First-principles data

At the r²SCAN, quasi-harmonic to first order level, Co₆Sn₂B (Fm3̄m) shows an average linear CTE at room temperature (r2SCAN) of 16.1 ×10⁻⁶ K⁻¹, an average linear thermal expansion coefficient from 300 to 1000 K calculated with r2SCAN of 17.6 ×10⁻⁶ K⁻¹, a thermodynamic Gruneisen parameter γth at room temperature from the r2SCAN meta-GGA of 2.49 and a (∂P/∂T)_V at room temperature (r2SCAN) of 7.86 MPa/K.